RPA+ on r2SCAN's orbitals run on monoclinic zirconia, neutral V_O (on the site with bonds of Zr 2.15, Zr 2.17, Zr 2.26, Zr 2.27 Å), q=0 (remark: this method missed its lab check) finished: formation energy (against half a free O2 molecule) = 6.52 eV